{"formula": "SrMoO4", "sg": "C2/c", "xc": "HSE06+BSE", "ground-state direct-exciton binding energy [eV]": 1.510, "energy of the first bright exciton [eV]": 3.448, "refractive index at 589 nm including excitonic effects": 2.013, "lab value": "SrMoO4 (I41/a): refractive index 1.91 (at 589 nm)"}
{"formula": "elpasolite LuLiCs₂Cl₆", "xc": "HSE06+BSE", "remark": "doubtful", "ground-state direct-exciton binding energy [eV]": 1.628, "energy of the first bright exciton [eV]": 5.329, "refractive index at 589 nm including excitonic effects": 1.841}
{"formula": "CsLaSe2O8", "sg": "P-3m1", "xc": "HSE06+BSE", "remark": "doubtful", "ground-state direct-exciton binding energy [eV]": 2.479, "energy of the first bright exciton [eV]": 3.722, "refractive index at 589 nm including excitonic effects": 1.694}
{"formula": "C₁₄H₁₀N₄O₄", "sg": "P-1", "case": "at 2 GPa", "xc": "HSE06+BSE", "ground-state direct-exciton binding energy [eV]": 2.651}
{"formula": "C₇H₃F₂N", "sg": "P2₁/m", "case": "at 2 GPa", "xc": "G0W0+BSE", "ground-state direct-exciton binding energy [eV]": 1.335, "energy of the first bright exciton [eV]": 4.228, "refractive index at 589 nm including excitonic effects": 1.778}
{"formula": "GaSeF", "sg": "Pnnm", "case": "isolated sheet, 1 layer", "xc": "G0W0+BSE", "ground-state direct-exciton binding energy [eV]": 1.071, "energy of the first bright exciton [eV]": 4.545}
{"formula": "CaOF", "sg": "C2/m", "xc": "HSE06+BSE", "ground-state direct-exciton binding energy [eV]": 3.493, "refractive index at 589 nm including excitonic effects": 1.681}
{"formula": "C₂H₄O₂SSe", "sg": "Pc", "xc": "HSE06+BSE", "ground-state direct-exciton binding energy [eV]": 2.236}
{"formula": "BaSi₆N₈O", "sg": "Imm2", "case": "-3.6% biaxial strain in the (001) plane", "xc": "HSE06+BSE", "ground-state direct-exciton binding energy [eV]": 0.666, "energy of the first bright exciton [eV]": 5.316, "refractive index at 589 nm including excitonic effects": 2.101}
{"formula": "rock-salt SrSe", "sg": "Fm-3m", "case": "-2.4% biaxial strain in the (001) plane", "xc": "HSE06+BSE", "ground-state direct-exciton binding energy [eV]": 0.280, "energy of the first bright exciton [eV]": 3.292, "refractive index at 589 nm including excitonic effects": 2.514, "lab value": "unstrained SrSe (Fm-3m): refractive index 2.252 (at 540 nm)"}
{"formula": "Ca3PbF8", "sg": "Pm-3m", "case": "+0.8% biaxial strain in the (001) plane", "xc": "HSE06+BSE", "ground-state direct-exciton binding energy [eV]": 1.441, "energy of the first bright exciton [eV]": 5.571, "refractive index at 589 nm including excitonic effects": 1.682}
{"formula": "C₁₆H₁₁IO", "sg": "P1", "xc": "HSE06+BSE", "ground-state direct-exciton binding energy [eV]": 1.893, "energy of the first bright exciton [eV]": 2.279}
{"formula": "C3H5N9", "sg": "P-1", "case": "+3% biaxial strain in the (001) plane", "xc": "G0W0+BSE", "ground-state direct-exciton binding energy [eV]": 1.759, "energy of the first bright exciton [eV]": 5.749, "refractive index at 589 nm including excitonic effects": 1.630}
{"formula": "LiAlO₂ (lithium aluminate)", "sg": "R-3m", "xc": "HSE06+BSE", "ground-state direct-exciton binding energy [eV]": 0.773, "energy of the first bright exciton [eV]": 4.931, "refractive index at 589 nm including excitonic effects": 1.754, "lab value": "LiAlO2 (phase not stated): refractive index 1.6038 (at 589 nm, least principal value)"}
{"formula": "TeO₂ (tellurium dioxide)", "sg": "Fdd2", "case": "+2% uniaxial strain along [010]", "xc": "HSE06+BSE", "ground-state direct-exciton binding energy [eV]": 0.540, "energy of the first bright exciton [eV]": 4.565, "refractive index at 589 nm including excitonic effects": 2.335, "lab value": "unstrained TeO2 (phase not stated): refractive index 2.26 (single crystal, at 630 nm, anomalous Bragg diffraction geometry)"}
{"formula": "Ti₂Ba₃O₇", "sg": "I4/mmm", "xc": "G0W0+BSE", "ground-state direct-exciton binding energy [eV]": 0.461, "energy of the first bright exciton [eV]": 3.194, "refractive index at 589 nm including excitonic effects": 2.317}